According to hybrid DFT (HSE06), AcO$_{6}$Ra$_{2}$Sb [P2$_{1}$] has a formation energy per atom of -2.47 eV atom⁻¹.

At the DFT (r2SCAN) level, Ge$_{2}$Pt$_{2}$Rb [I4/mmm] shows a formation energy per atom of -0.48 eV atom⁻¹.

According to HSEsol, SnTaSe2 [P63/mmc] has a formation energy per atom of -0.75 eV atom⁻¹.

At the DFT (PBEsol) level, Mo2CSi [P-6m2] shows a formation energy per atom of -0.17 eV atom⁻¹.